Calculations on CsNa<sub>2</sub>Sb in R-3m, #166 with PBEsol yield an atomic volume of 37.3 Å3/atom.

With HISS, we obtain for a (110) slab of caesium hexachlororuthenate(IV) in Fm-3m, #225 (10.7 Å slab) a surface electron affinity of 5.25 eV.

With r2SCAN, we obtain for KZnAlF$_6$ in Pnma, no. 62 a CBM effective mass of 0.58 m_e.

With r2SCAN+rVV10, we obtain for CaInTe2 in P4/mmm a Ca 3d contribution to N(E<sub>F</sub>) in states per eV per Ca atom of 0.063, an In 5s contribution to N(E<sub>F</sub>) in states per eV per In atom of 0.40, an In 5p contribution to N(E<sub>F</sub>) in states per eV per In atom of 0.15, a Te 5s contribution to N(E<sub>F</sub>) in states per eV per Te atom of 0.011 and a Te 5p contribution to N(E<sub>F</sub>) in states per eV per Te atom of 0.23.

With HSE06 + SOC, we obtain for the Al<sub>0.125</sub>Ga<sub>0.875</sub>As–In<sub>0.1875</sub>Ga<sub>0.8125</sub>As heterointerface (substrate: GaAs(001)) a conduction band offset ΔE<sub>c</sub> (positive if lower in Al<sub>0.125</sub>Ga<sub>0.875</sub>As) of -0.255 eV, a valence band offset ΔE<sub>v</sub> (positive if lower in In<sub>0.1875</sub>Ga<sub>0.8125</sub>As) of -0.149 eV, a calculated bandgap of Al<sub>0.125</sub>Ga<sub>0.875</sub>As of 1.44 eV and a calculated bandgap of In<sub>0.1875</sub>Ga<sub>0.8125</sub>As of 1.03 eV.

With r2SCAN+D3(BJ), we obtain for Hf<sub>2</sub>S<sub>2</sub>Se<sub>5</sub>Sn<sub>2</sub>Te in P3m1, #156 (4:4 superlattice) a mass density of 6.385 g cm⁻³, a mean nearest-neighbour distance of 2.664 angstrom, an a-axis lattice constant of 3.772 angstrom, a lattice constant c of 49.85 angstrom, an average distance d<sub>avg</sub> from Sn to the 6 nearest atoms of 2.699 angstrom and an average distance d<sub>avg</sub> from Hf to the 6 nearest atoms of 2.665 angstrom.

With B3LYP, we obtain for Ba<sub>3</sub>Ho<sub>2</sub>P<sub>4</sub>S<sub>16</sub> in Pbcn, #60 (based on the r2SCAN crystal structure) (remark: 4f levels left out) a calculated band gap E<sub>g</sub> of 3.80 eV.

With r2SCAN, we obtain for triclinic tungstia in P-1, #2 (temperature: 600 K) a frequency below which phonons contribute 50% of κ<sub>L</sub> in 100 nm grains of 88 cm-1 and a frequency below which phonons contribute 90% of κ<sub>L</sub> in 100 nm grains of 385 cm-1.

With r2SCAN + SOC, we obtain for MgGeP2 in P-4m2 (remark: The undoped crystal's own electrons and holes change the coefficient by 10 μV/K or more up to 10¹⁸ per cm³ at 600 K and up to 10¹⁹ at 900 K, and the second set's often at heavier doping and lower temperature too. Those values, of which some even have their sign reversed, hang on the gap, and on giving electrons and holes the same relaxation time. r2SCAN usually makes a gap too narrow. HSE06 gives these bands a gap of 1.01 eV) an intrinsic carrier density at 300 K of 5.4e+14 per cm³, an intrinsic carrier density at 600 K of 4.2e+17 per cm³ and an intrinsic carrier density at 900 K of 5.1e+18 per cm³.

With r2SCAN+U, we obtain for manganous carbonate in P2/c, #13 a mean atomic spin moment of manganese including its induced spin density of 5 Bohr magnetons.

Calculations on HgMgSe<sub>2</sub> in I-42d, #122 (uniaxial strain ε = -1% along [001]) with PBEsol yield a min. optical phonon freq. at Γ (imag. as negative) of 28.01 cm-1.

With r2SCAN, we obtain for B<sub>2</sub>Fe<sub>6</sub>V<sub>11</sub> in Cmmm, #65 a mass density of 6.66 g cm⁻³, an E<sub>coh</sub> of 5.07 eV atom⁻¹ and a total DOS at the Fermi energy of 0.528 per eV per atom.

Calculations on AgAl<sub>2</sub>CuSe<sub>4</sub> in I-4, #82 with HSE06 yield a calculated band gap E<sub>g</sub> of 2.23 eV.

Calculations on Fe<sub>4</sub>NiPt in P6/mmm, #191 ((0001) plane strained biaxially by +2%) with PET-OMat-S (machine-learned potential) yield a strain-induced change in total energy of 11.73 meV per atom and an average in-plane stress (tensile positive) of 3.021 GPa.

With r2SCAN with HSE06 band edges, we obtain for Ca vacancy in CaB2C2 in I4/mcm (in the growth that favours it most) a defect formation energy with E<sub>F</sub> halfway between the VBM and CBM of 3.91 eV.

Calculations on F<sub>6</sub>MnV<sub>2</sub> in P4<sub>2</sub>/mnm, #136 with r2SCAN+U yield a bulk modulus K of 103 GPa.

Calculations on CaGeSr in Pnma, #62 with r2SCAN yield a one-dimensional rms displacement of Sr atoms at 298 K of 0.120 angstrom, a one-dimensional rms displacement of Ca atoms at 298 K of 0.109 angstrom and a one-dimensional rms displacement of Ge atoms at 298 K of 0.105 angstrom.

With r2SCAN+rVV10, we obtain for Bi<sub>2</sub>Ca<sub>3</sub>O in Cmcm, #63 an E<sub>f</sub> of -1.69 eV atom⁻¹.

With r2SCAN, we obtain for Sr$_2$ErReO$_6$ in Fm$\bar{3}$m, no. 225 an absorptive part of the interband relative permittivity at 0.5 eV of 1.1, an absorptive part of the interband relative permittivity at 0.75 eV of 0.25, an absorptive part of the interband relative permittivity at 1 eV of 0.08, an absorptive part of the interband relative permittivity at 1.25 eV of 0.01, an absorptive part of the interband relative permittivity at 1.5 eV of 0.00 and an absorptive part of the interband relative permittivity at 2 eV of 0.00.

With r2SCAN, we obtain for AgMgY<sub>2</sub> in P4/mmm, #123 a d<sub>NN</sub>(Y–Ag) of 3.16 angstrom and a d<sub>NN</sub>(Y–Mg) of 3.28 angstrom.

With r2SCAN, we obtain for MgS<sub>3</sub>Sc<sub>2</sub> in Immm, #71 (spin-orbit: if heavy) a minimum over directions of the phonon-limited resistivity ρ at 300 K (r2SCAN, with SOC correction if any) of 27.57 μΩ cm, a r2SCAN electrical resistivity anisotropy ratio (max/min, including any SOC correction) of 3.11, a phonon-limited resistivity at 77 K from the Ziman formula (r2SCAN, including any spin-orbit correction) of 5.83 μΩ cm, a phonon-limited (1/ρ)(dρ/dT) at T = 300 K of 0.367 % per K, an electron transport relaxation time τ<sub>tr</sub> at 300 K (Drude model, r2SCAN, incl. any SOC correction) of 6.4 fs and a plasma frequency (r2SCAN, with any SOC correction) of 4.39 eV.

With r2SCAN, we obtain for InO<sub>4</sub>Pd<sub>2</sub> in I4<sub>1</sub>/a, #88 a calculated band gap E<sub>g</sub> of 0.00 eV.

Calculations on a (102) slab of Cd<sub>4</sub>SSe<sub>2</sub>Te in I-42m, #121 (top layer Cd4SSe2Te, then Cd4SSe2Te) with r2SCAN+rVV10 yield a mean tensile surface stress (τ<sub>11</sub> + τ<sub>22</sub>)/2 of 0.3 N/m.

Calculations on Co<sub>4</sub>Cu<sub>2</sub>Nb<sub>3</sub>Ta<sub>3</sub> in I4/mmm, #139 with HSE12s (remark: doubtful: it includes the strain energy of another functional's geometry) yield a ΔH<sub>mix</sub> relative to Ta<sub>3</sub>Co<sub>2</sub>Cu (P4/mmm) and Nb<sub>3</sub>Co<sub>2</sub>Cu (P4/mmm) of -5.200 meV per atom.

Calculations on GeN<sub>5</sub>TaY<sub>2</sub> in Cmc2<sub>1</sub>, #36 with HSE06 + SOC yield an intrinsic conductivity normalised by the relaxation time τ at 600 K of 6.4e-05 ×10¹⁸ per Ω m s and an intrinsic conductivity normalised by the relaxation time τ at 900 K of 0.0048 ×10¹⁸ per Ω m s.

With r2SCAN+rVV10, we obtain for C18H36N8O8S2 in P-1 a CBM effective mass of 4.50 m_e.

Calculations on zirconium monogermanide in Pnma, #62 (P = 4 GPa) with PBEsol yield an atomic volume of 17.8 Å3/atom.

With r2SCAN+rVV10, we obtain for AsKSe<sub>3</sub>Zn in P2<sub>1</sub>/m, #11 a magnitude of C<sub>Q</sub>(Zn) of 3.46 MHz, a highest NQR transition frequency for Zn of 0.979 MHz, an EFG V<sub>zz</sub> (As) of -9.64 ×10²¹ V/m², an EFG asymmetry parameter η at the As site of 0.05, a magnitude of C<sub>Q</sub>(As) of 72.5 MHz and a highest NQR transition frequency for As of 36.2 MHz.

Calculations on Ca3CuGe3 in C2/m with r2SCAN yield a per-atom electron population of the occupied Cu(3d) states of 9.8, a DOS-weighted average of E − E<sub>F</sub> over occupied Cu 3d states of -3.02 eV, a per-atom electron population of the occupied Ge(4s) states of 1.6, a DOS-weighted average of E − E<sub>F</sub> over occupied Ge 4s states of -8.37 eV, a per-atom electron population of the occupied Ge(4p) states of 3.7 and a DOS-weighted average of E − E<sub>F</sub> over occupied Ge 4p states of -2.25 eV.

With r2SCAN, we obtain for WCo4Pd5 in Cmmm (remark: the magnetic order is undecided) a magnetic moment of 0.81 Bohr magnetons per atom.

With r2SCAN, we obtain for potassium gadolinium double molybdate in P-1, #2 a magnitude of C<sub>Q</sub>(Gd) of 170 MHz and a highest NQR transition frequency for Gd of 90.2 MHz.

With WC, we obtain for a (10-10) slab of In<sub>3</sub>NiRh<sub>2</sub> in P-3m1, #164 (11.6 Å slab) a near-Fermi-level density of states (DOS, window half-width ≈ 0.2 eV) of 0.554 states/eV per atom.